Cu2HgSiSSe3 in Cm
functional: r2SCAN
unit cell volume: 346.4 Å³
number of formula units Z: 2

BaCa3Ru4O12 in Pm
functional: PBEsol
unit cell volume: 232.0 Å³
number of atoms in the cell: 20

tetragonal NaCu4Zn5Sn2 in P4/mbm
functional: r2SCAN
unit cell volume: 376.6 Å³
number of formula units Z: 2

GaAl3N4 in Pmn21
functional: r2SCAN
unit cell volume: 170.3 Å³
number of formula units Z: 2